First-principles data

## BaLa$_4$Ti$_4$O$_{15}$ in P3c1
r2SCAN results
conventional cell volume: 608.6 Å³
number of atoms in the cell: 48